Ba$_{3}$As$_{2}$O$_{6}$ (#2); DFT-r2SCAN; E$_{hull}$ 0.0 meV atom⁻¹; E$_{coh}$ 5.08 eV/atom; theoretical density 5.26 g cm⁻³
Tl6MgI2Br6 (Fm-3m); r2SCAN+rVV10; E$_{hull}$ 78 meV atom⁻¹; E$_{coh}$ 2.82 eV/atom; theoretical density 5.58 g cm⁻³; E$_{form}$ (SOC) -0.904 eV/atom
RaMg2Sb2 (P-3m1); r2SCAN+rVV10; E$_{hull}$ 0.0 meV atom⁻¹; E$_{coh}$ 3.08 eV/atom; theoretical density 5.15 g cm⁻³; E$_{form}$ (SOC) -0.901 eV/atom
RaSr2(PO4)2 (R-3m); DFT-r2SCAN; E$_{hull}$ 29 meV atom⁻¹; E$_{coh}$ 5.76 eV/atom; theoretical density 5.51 g cm⁻³; E$_{form}$ (SOC) -3.103 eV/atom
lithium strontium scandium telluride (LiSrScTe$_{3}$) (#11); r2SCAN+rVV10; E$_{hull}$ 66 meV atom⁻¹; E$_{coh}$ 4.09 eV/atom; theoretical density 4.96 g cm⁻³; E$_{form}$ (SOC) -1.535 eV/atom
C$_{11}$H$_{8}$N$_{2}$ (#9); r2SCAN+rVV10; E$_{hull}$ 171 meV atom⁻¹; E$_{coh}$ 5.38 eV/atom; theoretical density 1.43 g cm⁻³
K$_{2}$NiTeO$_{6}$ (#146); r2SCAN+U; E$_{hull}$ 61 meV atom⁻¹; theoretical density 4.30 g cm⁻³; E$_{form}$ (SOC) -1.349 eV/atom
C$_{11}$H$_{9}$Br$_{3}$Cu$_{2}$N$_{2}$O$_{2}$ (#2); r2SCAN+rVV10; E$_{hull}$ 237 meV atom⁻¹; E$_{coh}$ 4.81 eV/atom; theoretical density 2.69 g cm⁻³
scheelite LuPO$_{4}$; DFT-r2SCAN; E$_{hull}$ 78 meV atom⁻¹; E$_{coh}$ 6.36 eV/atom; theoretical density 7.18 g cm⁻³; vs experiment: LuPO4 (I41/amd): density = 6.53 g/cm³
Gd2Mn2O7 (Fd-3m); r2SCAN+U; E$_{hull}$ 0.0 meV atom⁻¹; theoretical density 7.11 g cm⁻³
C$_{8}$H$_{16}$CuF$_{6}$N$_{4}$O$_{4}$ (#15); r2SCAN+rVV10; E$_{hull}$ 220 meV atom⁻¹; E$_{coh}$ 4.31 eV/atom; theoretical density 2.05 g cm⁻³
K2TlUSe4 (P2/m); r2SCAN+rVV10; E$_{hull}$ 30 meV atom⁻¹; E$_{coh}$ 3.90 eV/atom; theoretical density 5.60 g cm⁻³; E$_{form}$ (SOC) -1.267 eV/atom
AgAlSiSe$_{4}$ (#82); r2SCAN+rVV10; E$_{hull}$ 0.0 meV atom⁻¹; E$_{coh}$ 3.84 eV/atom; theoretical density 4.70 g cm⁻³
GdCuTeS (P21/c); DFT-r2SCAN; E$_{hull}$ 8 meV atom⁻¹; E$_{coh}$ 4.64 eV/atom; theoretical density 7.17 g cm⁻³; E$_{form}$ (SOC) -1.346 eV/atom
In$_{2}$KRbCl$_{8}$ (I$\bar{4}$); r2SCAN+rVV10; E$_{hull}$ 29 meV atom⁻¹; E$_{coh}$ 3.21 eV/atom; theoretical density 2.93 g cm⁻³
rubidium silver magnesium chloride (Rb$_{2}$AgMgCl$_{5}$) (#36); r2SCAN+rVV10; E$_{hull}$ 47 meV atom⁻¹; E$_{coh}$ 3.37 eV/atom; theoretical density 3.30 g cm⁻³
lithium yttrium iridium oxide (LiY$_{2}$IrO$_{6}$) (#14); DFT-r2SCAN; E$_{hull}$ 6 meV atom⁻¹; E$_{coh}$ 6.00 eV/atom; theoretical density 6.95 g cm⁻³; E$_{form}$ (SOC) -2.612 eV/atom; cohesive energy E$_{c}$ including the spin-orbit interaction 5.93 eV/atom
yttrium silver telluride (YAg$_{3}$Te$_{3}$) (#148); r2SCAN+rVV10; E$_{hull}$ 11 meV atom⁻¹; E$_{coh}$ 3.69 eV/atom; theoretical density 6.97 g cm⁻³; E$_{form}$ (SOC) -0.634 eV/atom
lithium nickel iron oxide (Li$_{4}$NiFeO$_{6}$) (#5); r2SCAN+U; E$_{hull}$ 14 meV atom⁻¹; theoretical density 4.13 g cm⁻³
potassium thallium gold oxide (K$_{4}$Tl$_{3}$AuO$_{8}$) (#12); DFT-r2SCAN; E$_{hull}$ 41 meV atom⁻¹; E$_{coh}$ 3.31 eV/atom; theoretical density 7.13 g cm⁻³; E$_{form}$ (SOC) -1.063 eV/atom
Nd$_{3}$N$_{2}$SeBr (#62); r2SCAN+rVV10 (remark: 4f levels left out); E$_{hull}$ 98 meV atom⁻¹; theoretical density 6.04 g cm⁻³
Ca$_{6}$N$_{3}$H$_{2}$Br (#164); DFT-r2SCAN; E$_{hull}$ 6 meV atom⁻¹; E$_{coh}$ 3.91 eV/atom; theoretical density 2.90 g cm⁻³
Rb$_{6}$ICl$_{5}$ (#12); r2SCAN+rVV10; E$_{hull}$ 19 meV atom⁻¹; E$_{coh}$ 3.25 eV/atom; theoretical density 3.03 g cm⁻³; E$_{form}$ (SOC) -2.165 eV/atom
barium gold arsenide (Ba$_{8}$AuAs$_{5}$) (#82); r2SCAN+rVV10; E$_{hull}$ 0.0 meV atom⁻¹; E$_{coh}$ 3.95 eV/atom; theoretical density 5.67 g cm⁻³; E$_{form}$ (SOC) -1.310 eV/atom
yttrium bismuth scandium oxide (YBi$_{2}$ScO$_{6}$) (#146); DFT-r2SCAN; E$_{hull}$ 65 meV atom⁻¹; E$_{coh}$ 5.50 eV/atom; theoretical density 7.24 g cm⁻³; E$_{form}$ (SOC) -2.435 eV/atom
C$_{6}$H$_{3}$CsN$_{2}$O$_{6}$ (#2); r2SCAN+rVV10; E$_{hull}$ 514 meV atom⁻¹; E$_{coh}$ 4.96 eV/atom; theoretical density 2.67 g cm⁻³
copper manganese vanadium oxide (Cu$_{3}$MnV$_{4}$O$_{14}$) (#1); r2SCAN+U; E$_{hull}$ 5 meV atom⁻¹; theoretical density 3.76 g cm⁻³
AgAlP$_{2}$S$_{6}$ (#5); r2SCAN+rVV10; E$_{hull}$ 0.0 meV atom⁻¹; E$_{coh}$ 3.78 eV/atom; theoretical density 3.18 g cm⁻³
Li$_{3}$Ni$_{2}$SbO$_{6}$ (#12); r2SCAN+U; E$_{hull}$ 0.0 meV atom⁻¹; theoretical density 5.27 g cm⁻³; E$_{form}$ (SOC) -1.833 eV/atom
Cs2WI6 (Fm-3m); r2SCAN+U+rVV10; E$_{hull}$ 6 meV atom⁻¹; theoretical density 5.33 g cm⁻³
CaBi$_{3}$O$_{4}$Br$_{3}$ (#107); r2SCAN+rVV10; E$_{hull}$ 25 meV atom⁻¹; E$_{coh}$ 4.00 eV/atom; theoretical density 7.35 g cm⁻³; E$_{form}$ (SOC) -1.542 eV/atom
barium neodymium ruthenium oxide (Ba$_{2}$NdRuO$_{6}$) (#12); DFT-r2SCAN (remark: 4f levels left out); E$_{hull}$ 0.0 meV atom⁻¹; theoretical density 6.65 g cm⁻³; non-4f contribution to the total magnetic moment 0.00 μB per formula unit